Within r2SCAN, MnLi$_5$ (Cmmm) (lattice fixed to that of MnPt$_5$) is found to have a lowest optical phonon frequency at Γ (imaginary shown as negative) of 180.6 1/cm. Within PBEsol, HgZn$_3$S$_2$Te$_2$ (P3m1) is found to have a lowest optical phonon frequency at Γ (imaginary shown as negative) of 17.15 1/cm. Ba$_2$SrP$_2$O$_6$ (C2/m) was studied in r2SCAN, where its lowest optical phonon frequency at Γ (imaginary shown as negative) equals -409.1 1/cm. Pt$_3$Rh (Pm-3m) (lattice fixed to that of Mn$_3$Rh) was studied in HSE06, where its lowest optical phonon frequency at Γ (imaginary shown as negative) equals 235.1 1/cm. Within rigid-ion Morse (force field), MgSnO$_3$ (Cmcm) is found to have a lowest optical phonon frequency at Γ (imaginary shown as negative) of -39.09 1/cm. Within PBEsol, LaBiScAlO$_6$ (R3) is found to have a lowest optical phonon frequency at Γ (imaginary shown as negative) of 89.20 1/cm. Zn$_2$PAt (I-42d) was studied in PET-MAD-S 1.6+D3(BJ) (machine-learned potential), where its lowest optical phonon frequency at Γ (imaginary shown as negative) equals 45.20 1/cm. Within PBEsol, KIrTe$_2$ (P-3m1) is found to have a lowest optical phonon frequency at Γ (imaginary shown as negative) of 89.60 1/cm.